formula, symmetry, theory, result
CdCu2SiTeSe3, "Cm, No. 8", r²SCAN, electron effective mass mn* (density of states) 0.11 m₀; effective density of states for electrons at T = 300 K 9.5e+17 cm⁻³; energy difference between the first and second conduction bands 1.10 eV; hole effective mass 0.71 m₀; hole density-of-states effective mass 1.4 m₀; effective density of states in the valence band at 300 K 4e+19 cm⁻³
V4HfCN4, "R3m, No. 160", MACE-MPA-0 (machine-learned potential), heat of formation -1.06 eV per atom